We ran SCAN on zinc-blende InP in F-43m and found that its effective mass of electrons is 0.07 m_e. Experiment gives it an electron mass of 0.08 m_e (zincblende, 298 K).